According to HSEsol, FeRuSnZr (space group F-43m, #216) (remark: without LO-TO splitting) has a highest Γ-point phonon frequency of 249 cm^-1.
According to r²SCAN, CuO8SmW2 (space group P-1, #2) has a Fröhlich polaron constant α of conduction electrons of 4.46, an Eb (electron polaron) of 248 meV, a Fröhlich polaron coupling constant for holes of 5.17, a hole-polaron binding energy Eb of 294 meV and a mean polar LO phonon energy of 52 meV.
According to r²SCAN, Pd2Ti3V3 (space group Pmm2, #25) has a B0 of 154 GPa.
At the r²SCAN level, Au3Cu6Ga (space group P21/m, #11) shows a copper 3d density of states at the Fermi energy per eV per copper atom of 0.10, a gold 5d density of states at the Fermi energy per eV per gold atom of 0.083, a gallium 4s density of states at the Fermi energy per eV per gallium atom of 0.12 and a gallium 4p density of states at the Fermi energy per eV per gallium atom of 0.46.